Calculated properties

| Formula | Space group | Theory | Remark | Result |
|---|---|---|---|---|
| CaZnGeSe4 | I-4, No. 82 | PET-MAD-S 1.6 (machine-learned potential) | - | volume of the unit cell (Z = 2) 390.9 Å³; volume per atom 27.92 Å³ |
| Zn3In2Te2 | R-3m | SevenNet-0 (machine-learned potential) | doubtful: it relaxed to a cell whose proportions differ from the given one's by over 8% | volume of the conventional unit cell (hexagonal axes, Z = 3) 550.2 Å³ |